| formula | symmetry | case | theory | calculated band gap [eV] | measured |
|---|---|---|---|---|---|
| AlN2P | P-4m2 | using the AlBN2 cell parameters | revTPSS | 0.0 | - |
| Bi2Te3 | R-3m | - | GLLB-SC | 0.6 | band gap 0.13 eV (tetradymite-type, 300 K) |
| BaHf2O6Sr | P42/mcm | - | DFT-HSE06 | 5.4 | - |
| Mg3O4Zn | P4/mmm | biaxial ε_∥ = -2.4%, (001) plane | DFT-HSE06 | 4.5 | - |